Q: What does HSE give for KLi2MoF6 [C2]?
A: The computed band gap is 4.52 eV.

Q: What does HSE06+D3(BJ) give for Sn2SSe3 [Pmn2_1]?
A: The computed band gap is 1.26 eV.

Q: What does HSE give for C4H2N2Se4 [P2_1/c] (under 4.5 GPa)?
A: The computed band gap is 0.00 eV.

Task: estimate the GGA-PBEsol result for the (101) surface of Sc4TiIn5 [P4/mmm] (9.3 Å film).
Answer: computed band gap 0.00 eV

Q: What does HSE12s give for Sc2Te3 (010) [P2_1/m] (t_film = 6.1 Å)?
A: The computed band gap is 1.38 eV.

Q: What does r²SCAN give for AgCaO2 [Cmmm]?
A: The computed band gap is 0.00 eV.

Q: What does GW (G0W0@r2SCAN) give for Zn3CdTe4 [R3m] (+4.5% axial strain in the [11-20] direction)?
A: The computed band gap is 1.97 eV.

Task: estimate the rVV10 result for Pt3Te5Se [R3].
Answer: computed band gap 0.00 eV

Q: What does GGA-PBEsol give for chalcopyrite SnCdAs2 (ε_biax = +1.6% in the (110) plane, all other strains zero)?
A: The computed band gap is 0.00 eV.
In experiments on unstrained SnCdAs2 (chalcopyrite, I-42d), the band gap is 0.26 eV (298 K).

Task: estimate the AM05 result for Ga3NiLa [I4mm].
Answer: computed band gap 0.00 eV

Task: estimate the HSE result for C7H14CuN4S2 [P2_1].
Answer: computed band gap 3.13 eV

Q: What does GW (G0W0@HSE06) give for In4AlP3SbAs [Cm]?
A: The computed band gap is 1.06 eV.